Computed values

We ran LDA+U on SnVF5 in Immm (spins alternating (110) planes) (remark: doubtful: it includes the strain energy of another functional's geometry) and found that its relative energy vs. FM start is -42.00 meV per V atom.
We ran DFT-LDA on monoclinic cesium vanadium selenide (CsVSe₂) in C2/c (spins antiparallel between neighbouring (010) planes) (remark: doubtful: it includes the strain energy of another functional's geometry) and found that its relative energy vs. FM start is -1.74 meV per V atom.